Computed values

orthorhombic Mg2 Pd1 Pt4 Zn3 in Pmmm, pair: Mg Zn by a learned potential => minimum ΔE_swap for one atom pair (MLIP energies and geometries, no DFT relaxation) -0.05 eV, machine-learned potential energy difference, lowest competing ordering minus the given structure, in cells relaxed by that potential and not by DFT (smallest cells, or any size if clearly below that structure) -9 meV/atom